[r2SCAN+U] bismuth chromite (R3m): distance to the next valence band of its spin = 0.11 eV
[r2SCAN+U] CaFe(SO4)2 (C2/m): distance to the next valence band of its spin = 1.44 eV
[r2SCAN] MnGa2Se3S (P1): distance to the next valence band of its spin = 0.11 eV
[r2SCAN] CsGdCdO3 (Cmcm): distance to the next valence band of its spin = 0.00 eV